According to r2SCAN with hybrid band edges, GaN with an a-AlO₁.₂₉N₀.₁₄ overlayer (remark: a learned potential made the glass; this method failed a lab check: barrier for electrons) has an electron barrier of 2.30 eV.

According to r2SCAN with HSE06 band edges, HfRh3 on InAs(001) (remark: this method failed its lab check) has an electron barrier of -0.22 eV and a hole barrier of 0.46 eV.

At the r2SCAN+rVV10 with HSE06 band edges level, face-centered cubic Pd(110) on a pyrochlore-type La₂Zr₂O₇(110) substrate (remark: this method failed a lab check: a barrier's change between two metals on one substrate) shows an electron barrier of 2.50 eV and a hole barrier of 3.04 eV.

According to r2SCAN with HSE06 band edges, ScNi₅/α-Ga₂O₃(0001) (remark: this method failed its lab check) has an electron barrier of -0.30 eV and a hole barrier of 4.93 eV.

At the r2SCAN+rVV10 with HSE06 band edges level, monoclinic CuAl(001) on a chalcopyrite CuAlTe₂(110) substrate, fit 2 (remark: this method failed a lab check: a barrier's change between two metals on one substrate) shows an electron barrier of 1.24 eV and a hole barrier of 0.868 eV.

According to r2SCAN+rVV10 with HSE06 band edges, Fm-3m Cu(100) on I41/a CaMoO4(001) (remark: this method failed a lab check: a barrier's change between two metals on one substrate) has an electron barrier of 0.405 eV and a hole barrier of 4.41 eV.

According to r2SCAN+rVV10 with HSE06 band edges, monolayer phosphorene on Cd(0001) (remark: this method failed a lab check: a barrier's change between two contacts, against spectra) has an electron barrier of 0.312 eV and a hole barrier of 1.206 eV.

At the r²SCAN level, interfacial W occupying the Ti site in the C54-TiSi₂(311)/Si(111) contact (1.3×10¹⁴ per cm²) (remark: a nearly equal site gives another shift; an idealized interface; this method failed its lab check) shows an electron barrier of 0.27 eV and a hole barrier of 0.51 eV.